{"compound": "barium oxide", "space_group": "P42/mnm, no. 136", "method": "PET-MAD-S 1.6 (machine-learned potential)", "E − E_rocksalt [meV per atom]": 94.82}